First-principles data

Sr₂CaV₂O₈ (space group R3̄m) was studied in r2SCAN meta-GGA, where its volume of the conventional unit cell (hexagonal axes, 39 atoms) equals 535.5 Å³.